Calculated properties

potassium azide in P2/m, no. 10 by r2SCAN+rVV10 → unit-cell volume (4 atoms) 65.24 Å³
Ag$_{8}$InSn$_{2}$ in C2/m, no. 12 by r2SCAN meta-GGA → unit-cell volume 417.9 Å³, number of formula units Z 2, volume per atom 18.99 Å³
AlNi$_{2}$Si in P4/mmm, no. 123 by r2SCAN meta-GGA → unit-cell volume 45.12 Å³, number of atoms in the cell 4
BiO$_{2}$Rb in C2/c, no. 15 by r2SCAN meta-GGA → unit-cell volume (16 atoms) 342.1 Å³, volume per atom 21.38 Å³
Ge$_{3}$Si$_{2}$Sn in Cmc2$_{1}$, no. 36 by SevenNet-0 (machine-learned potential) → unit-cell volume 581.9 Å³, number of atoms in the cell 24, volume per atom 24.25 Å³
CO$_{4}$Si in Cmmm, no. 65 by DFT (PBE) → unit-cell volume 99.12 Å³, number of formula units Z 2
As$_{2}$KPb$_{2}$Rb in P3m1, no. 156 by r2SCAN+rVV10 → unit-cell volume (6 atoms) 201.2 Å³
Zn4GaGe in Pmmm by SG4 → unit-cell volume 93.15 Å³, number of atoms in the cell 6
ordered In$_{0.5}$Ga$_{0.5}$As in Cm, no. 8 by SG4 → unit-cell volume (16 atoms) 404.1 Å³
ClFK$_{2}$ in P4/mmm, no. 123 by PET-OMAD-S (machine-learned potential) → unit-cell volume 102.9 Å³, number of formula units Z 1, volume per atom 25.72 Å³
BiLaS$_{5}$Sn in Pmc2$_{1}$, no. 26 by r2SCAN+rVV10 → unit-cell volume 1802 Å³, number of formula units Z 10
CrHg$_{2}$Se$_{6}$Ta$_{2}$ in C2/m, no. 12 by r2SCAN+rVV10 → unit-cell volume (Z = 2) 562.8 Å³, volume per atom 25.58 Å³
CsS$_{2}$SeTi in P$\bar{1}$, no. 2 by r2SCAN meta-GGA → unit-cell volume (Z = 2) 318.1 Å³
S$_{3}$ScSn in P3$_{1}$12, no. 151 by r2SCAN meta-GGA → unit-cell volume (30 atoms) 727.8 Å³
Ga$_{3}$OTi$_{5}$ in P6$_{3}$/mcm, no. 193 by r2SCAN meta-GGA → unit-cell volume 259.6 Å³, number of atoms in the cell 18
NaBa2CoN3 in P21/m by r2SCAN meta-GGA → unit-cell volume (Z = 2) 309.5 Å³
hexagonal diamond elemental tin in P6$_{3}$/mmc, no. 194 by GFN1-xTB (tight binding) → unit-cell volume (4 atoms) 138.1 Å³
Ba$_{2}$Br$_{6}$CsTl in R3, no. 146 by PET-OMat-S (machine-learned potential) → unit-cell volume (hexagonal axes, Z = 3) 1414 Å³, volume per atom 47.15 Å³
praseodymium oxyselenide in P$\bar{3}$m1, no. 164 by MS-B86bl → unit-cell volume (5 atoms) 97.42 Å³
K$_{6}$Mn$_{7}$O$_{18}$Sb$_{3}$ in P1, no. 1 by r2SCAN+U → unit-cell volume (34 atoms) 477.4 Å³
InS$_{4}$Sb in Imma, no. 74 by r2SCAN meta-GGA → unit-cell volume (24 atoms) 576.7 Å³, volume per atom 24.03 Å³
Au$_{2}$Ta$_{3}$ in I4/mmm, no. 139 by optB86b-vdW → unit-cell volume (Z = 2) 175.5 Å³, volume per atom 17.55 Å³
Ca$_{4}$MgTe$_{5}$ in R$\bar{3}$m, no. 166 by DFT (PBEsol) → unit-cell volume (hexagonal axes) 903.5 Å³, number of atoms in the cell 30, volume per atom 30.12 Å³
CoNi$_{2}$ in Fmmm, no. 69 by PET-OMat-S (machine-learned potential) → unit-cell volume (12 atoms) 129.4 Å³
CuBeGaSe3 in Cm by r2SCAN meta-GGA → unit-cell volume (Z = 2) 242.2 Å³
Co$_{6}$Si$_{4}$Ti in P$\bar{6}$m2, no. 187 by r2SCAN meta-GGA → unit-cell volume (11 atoms) 125.2 Å³
F$_{2}$H$_{5}$N$_{2}$Sc in P2$_{1}$/c, no. 14 by r2SCAN+rVV10 → unit-cell volume 353.2 Å³, number of atoms in the cell 40
KLiTa2S6 in Cmmm by r2SCAN meta-GGA → unit-cell volume 424.4 Å³, number of formula units Z 2
HoN$_{4}$Y$_{3}$ in Pm$\bar{3}$m, no. 221 by r2SCAN meta-GGA → unit-cell volume 116.6 Å³, number of formula units Z 1
FeNi in R$\bar{3}$m, no. 166 by DFT (PBEsol) → unit-cell volume (hexagonal axes, 6 atoms) 64.60 Å³
BiBr$_{6}$KSn in P4$_{2}$nm, no. 102 by r2SCAN+rVV10 → unit-cell volume (Z = 2) 671.0 Å³
Co$_{2}$YZnZr in Imm2, no. 44 by r2SCAN meta-GGA → unit-cell volume 170.1 Å³, number of atoms in the cell 10